Simulation summary

Crystal; Space group; Method; Result
NbW2MoS8; P-6m2; rVV10; "volume of the unit cell 227.0 Å³; number of formula units Z 1"
Ge3Sn; P3m1; WC; "unit cell volume 205.4 Å³; number of formula units Z 2; volume per atom 25.68 Å³"
Zr2Mn3Ga; P63/mmc; r2SCAN; "conventional cell volume 204.0 Å³; number of atoms in the cell 12"
Ti2I3Cl3; P-62m; r2SCAN+U; "unit cell volume 290.2 Å³; number of atoms in the cell 8"
Sr3P2O2S6; P-3; HSE06; "cell volume 298.2 Å³; number of formula units Z 1"
Cu2ZnNiO5; P2/m; r2SCAN+U; conventional cell volume (Z = 8) 710.6 Å³
Pb2SnS2Te; P3m1; PET-MAD-S 1.6 (machine-learned potential); "cell volume V (6 atoms) 172.0 Å³; volume per atom 28.67 Å³"
AlPt2In; Cmcm; r2SCAN+D3(BJ)+SOC; "cell volume 274.9 Å³; number of formula units Z 4"
LuNi4Sn; F-43m; optB88-vdW; "unit cell volume (Z = 4) 342.0 Å³; volume per atom 14.25 Å³"
MgMnSn2O6; R3; SevenNet-l3i5 (machine-learned potential); unit-cell volume (hexagonal axes, 30 atoms) 364.4 Å³
Cs2KAt3; P-3m1; HSE06; "volume of the unit cell (6 atoms) 351.4 Å³; volume per atom 58.56 Å³"
HfN; F-43m; PBE; "unit cell volume (8 atoms) 117.1 Å³; volume per atom 14.63 Å³"